DFT results

According to DFT (PBEsol), hexagonal diamond Si in P63/mmc has a volume of the conventional unit cell of 80.07 Å³ and a number of atoms in the cell of 4. At the DFT-LDA level, Pb₃CdS₂Se₂ in R3̄m shows a cell volume V (hexagonal axes, 24 atoms) of 585.6 Å³. At the vdW-DF-C09 level, MnBi₂FeO₆ in R3̄ shows a unit-cell volume (hexagonal axes, Z = 3) of 347.6 Å³. At the r2SCAN meta-GGA level, PNbO4 in Cmmm shows a volume of the conventional unit cell (12 atoms) of 113.7 Å³.